{"formula": "CaScCuS3", "sg": "Cmcm", "xc": "BEEF-vdW", "unit cell volume (Z = 4) [Å³]": 466.2, "volume per atom [Å³]": 19.42}
{"formula": "YTeF", "sg": "P-6m2", "xc": "LDA", "unit cell volume [Å³]": 59.31, "number of atoms in the cell": 3}
{"formula": "cubic Lu₃BC", "sg": "Pm3̄m, No. 221", "xc": "r2SCAN", "conventional cell volume (5 atoms) [Å³]": 95.90}
{"formula": "orthorhombic PdCl₂", "sg": "Pnnm, No. 58", "xc": "PBE", "volume of the unit cell [Å³]": 193.8, "number of atoms in the cell": 6}
{"formula": "tetragonal CaNi₂Ge₂", "sg": "I4/mmm, No. 139", "xc": "PBEsol", "volume of the unit cell [Å³]": 161.0, "number of atoms in the cell": 10}
{"formula": "TlMgGaI2Br4", "sg": "C2", "xc": "r2SCAN", "unit-cell volume (18 atoms) [Å³]": 623.2}
{"formula": "triclinic (C₄H₅O₂N₃)(NH₃)", "sg": "P1, No. 1", "xc": "HSE06+D3", "cell volume V (Z = 1) [Å³]": 159.3}
{"formula": "stannite Cu2ZnGeS4", "sg": "I-42m", "xc": "r2SCAN", "volume of the unit cell (Z = 2) [Å³]": 296.3}
{"formula": "rhombohedral Y₃N₂H₃", "sg": "R3̄m, No. 166", "xc": "SCAN", "unit cell volume (hexagonal axes, Z = 3) [Å³]": 273.8, "volume per atom [Å³]": 11.41}
{"formula": "cubic AuCaBi", "xc": "r2SCAN", "conventional cell volume [Å³]": 329.6, "number of atoms in the cell": 12, "volume per atom [Å³]": 27.47}
{"formula": "tetragonal LaV₂Si₂C", "sg": "P4/mmm, No. 123", "xc": "OFR2", "unit cell volume (Z = 1) [Å³]": 91.40}
{"formula": "ZrSiI", "sg": "P4/nmm", "xc": "r2SCAN+rVV10", "conventional cell volume (Z = 2) [Å³]": 142.7, "volume per atom [Å³]": 23.78}
{"formula": "trigonal CdOI₂", "sg": "P3, No. 143", "xc": "r2SCAN+rVV10", "cell volume V [Å³]": 366.8, "number of formula units Z": 3, "volume per atom [Å³]": 30.57}
{"formula": "rhombohedral TiSnTaS₆", "sg": "R3, No. 146", "xc": "HSE06+D3(BJ)", "conventional cell volume (hexagonal axes) [Å³]": 537.1, "number of formula units Z": 3}
{"formula": "Cr2SeTe", "sg": "P-3m1", "xc": "PBE", "volume of the unit cell [Å³]": 168.8, "number of formula units Z": 2}
{"formula": "LaCuAs", "sg": "P-6m2", "xc": "vdW-DF-C09", "conventional cell volume [Å³]": 63.79, "number of formula units Z": 1, "volume per atom [Å³]": 21.26}